CdSnBiSb [I212121]; PBEsol; excess enthalpy over a mechanical mixture of I-42d CdSnBi$_{2}$ and I-42d CdSnSb$_{2}$: -0.020 meV atom⁻¹